Computed values

NbAu3 in R-3m, rhombohedral / PET-OMat-S (machine-learned potential) / Γ-point frequency of the computational cell's topmost phonon branch 147.1 cm^-1
BeAl2SiN4 in Pc, monoclinic / diffusion Monte Carlo on cohesion (with LDA's fixed nodes) / DMC cohesive energy 5.83 eV atom⁻¹
Zn2As2O7 in C2/c, N on O's site, site 8f at 0.13 0.5 0.77 / HSE06 hybrid DFT / (+1/0) donor level above the valence band 1.24 eV / (+1/0) donor level below the conduction band 2.96 eV / (0/-1) acceptor level above the valence band 1.64 eV / (0/-1) acceptor level below the conduction band 2.55 eV
Ti2Si2O7 in C2/m, monoclinic, ε = +2.25% along [010], all other strain components zero / DFT-LDA / DOS near E_F (about ±0.4 eV) 0.564 states/eV per atom / spin polarization ratio near the Fermi energy 51.51 % / highest spin moment of any atom 0.715 Bohr magnetons
NaTaN2 in R-3m, holes / HSE06 with spin–orbit coupling / maximum PF/τ at room temperature with a Seebeck coefficient of at least 100 μV/K in magnitude 8.6 ×10¹⁰ W/(m K² s)
Zr4GaC2 in Cmcm, orthorhombic / r2SCAN meta-GGA / superconducting gap Δ 0.036 meV / London magnetic penetration depth 68 nm / coherence length ξ 1700 nm / electronic specific heat coefficient γ including electron-phonon enhancement 10 mJ/(K² mol of formula units) / spin-summed density of states at the Fermi energy 0.45 per eV per atom / unscreened plasma frequency 3.4 eV
Sc4MgRu in P4/mmm, tetragonal / r2SCAN meta-GGA / T_MF 440 K / magnon energy bandwidth 619 meV
CuBeGaSe3 in C222_1, orthorhombic / r2SCAN meta-GGA / ΔE_f -0.67 eV atom⁻¹
ordered Rb0.5K2.5As in P3m1, trigonal / HSEsol / computed direct gap E_g,dir 0.674 eV
BiGaAl2O6 in C2/c, monoclinic, (001) facet, outermost layer O, subsurface O and Al / r2SCAN meta-GGA / scalar surface stress ½ Tr f (positive if tensile) 1.3 N/m
Mn3Sn in Pmmn, orthorhombic / r2SCAN meta-GGA / total spin magnetization with SOC 3.14 μB per formula unit
Ca8Rh2Ge in Cm, monoclinic / r2SCAN meta-GGA / Bader volume averaged over Ca sites 18.8 Å^3 / Bader volume averaged over Rh sites 59.3 Å^3 / Bader volume averaged over Ge sites 56.9 Å^3
LiSc3Pa3S8 in R-3m, rhombohedral / r2SCAN meta-GGA / μ_0M 0.14 T / electron spin polarisation at ε_F 13 %
SrZn2N2 in P-3m1, trigonal / the Wannier-Mott model (on r²SCAN's masses and permittivity) (remark: by the Wannier-Mott model) / computed binding energy of the exciton associated with the optical gap 0.02 eV
ScZr3Ir2 in Pmc2_1, orthorhombic / r2SCAN meta-GGA / intraband plasma frequency 2.79 eV / RMS Fermi velocity 2.75 ×10⁵ m/s / bulk resistivity × electron mean free path 19.1 ×10⁻¹⁶ Ω m² / minimum plasma frequency 2.40 eV / ħω_p (max) 3.27 eV / resistivity–mean free path product along the best axis 13.5 ×10⁻¹⁶ Ω m²
Ba2Zn4AlGaIn2 in Amm2 / HSE06 hybrid DFT / mean atomic volume 24.5 Å³ per atom
Tl2CdGeTe4 in I-42m / r²SCAN+rVV10 and r²SCAN (remark: signs depend on the cell's orientation) / piezoelectric matrix element e14 (stress-charge form) 0.39 C m⁻² / piezoelectric matrix element e36 (stress-charge form) 0.45 C m⁻²
Y3S4 in I4/mmm, tetragonal / r2SCAN meta-GGA / reflectivity (450 nm) 18 % / reflectivity (550 nm) 13 % / reflectivity (633 nm) 10 % / reflectivity (650 nm) 9 %
Li2VF6 in P4_2/mnm, tetragonal / r²SCAN+U shifted to the HSE06 gap / RI (long-wavelength limit) 1.57 / high-frequency dielectric constant 2.47 / n(589 nm) 1.59 / optical birefringence (λ → ∞) 0.005 / optical birefringence at 589 nm 0.004 / V_d 42
CuHgPdO4 in Imma / r2SCAN meta-GGA / net magnetization 0.00 μB/atom
SrMnF4 in Cmc21 / HSE06 hybrid DFT / largest absolute integrated magnetization in any Mn atomic sphere 4.20 Bohr magnetons
LaCu2GaSn in P4/nmm, (100) surface, 10.9 Å film / r²SCAN+SOC / DOS near E_F (about ±0.2 eV) 0.581 states/eV per atom
beta-AgCuPO4 / HSE06 hybrid DFT / computed band gap 3.16 eV
rubidium tantalate in Pm-3m, cubic / SOGGA / lowest zone-center optical phonon frequency (negative if imaginary) -60.28 cm^-1 / average high-frequency dielectric constant 5.844 / mean long-wavelength refractive index 2.417 / birefringence (n_e − n_o) 0.000
Sc4C2S in Cmcm, orthorhombic / r2SCAN meta-GGA / largest local moment 0.13 Bohr magnetons / μ_0M 0.00 T / magnitude of the spin polarization at the Fermi level 0.00 % / E(lowest non-FM order) − E(FM) -24 meV per magnetic atom
Sr4As2O in I4/mmm, tetragonal, vacant oxygen site (VO) / r²SCAN+rVV10 with HSE06 band edges (remark: further charges may be stable) / (+2/+1) double donor level above the valence band 0.04 eV / (+2/+1) double donor level below the conduction band 1.79 eV / (+1/0) donor level above the valence band 1.59 eV / (+1/0) donor level below the conduction band 0.24 eV
TiZn in Pmma, orthorhombic / r2SCAN meta-GGA / intraband plasma frequency 3.39 eV / RMS Fermi velocity 3.47 ×10⁵ m/s / bulk resistivity × electron mean free path 15.6 ×10⁻¹⁶ Ω m² / minimum plasma frequency 2.80 eV / ħω_p (max) 3.96 eV / resistivity–mean free path product along the best axis 11.8 ×10⁻¹⁶ Ω m²
ordered Mg2Ge0.5Si0.5 in R-3m, rhombohedral / phonons at Γ and the response to a field (r²SCAN+rVV10) / DC dielectric constant specified in the AMSET settings 19.4 / effective polar phonon energy 38 meV
La2Si2O7 in P1 / r²SCAN shifted to the HSE06 gap / RI at 589 nm (vibration direction 19° from b) 1.81 / principal index of refraction at λ = 589 nm with vibration direction 33° from c 1.81 / n(589 nm) at 28° from the a axis 1.84
C12H10Br2N2 in P2_1/c, monoclinic / r²SCAN+rVV10 / C44 10.3 GPa / C55 9.5 GPa / C66 2.2 GPa / C15 -1.4 GPa / C25 2.9 GPa / C35 1.1 GPa
NaBa4CuO4(CO3)2 in I-42m, tetragonal, n-type carriers / r²SCAN with spin–orbit coupling / S (900 K, doping 1e+18 cm⁻³) -677 μV/K / S (900 K, doping 1e+19 cm⁻³) -480 μV/K / S (900 K, doping 1e+20 cm⁻³) -281 μV/K / S (900 K, doping 1e+21 cm⁻³) -87 μV/K
I4/mcm Nb5Si3(100)/Fm-3m TiC(100) / r²SCAN+rVV10 / work of separation 2.87 J/m² / shortest nearest-neighbor distance across the interface 2.18 Å / Φ(film) − Φ(substrate) -0.819 eV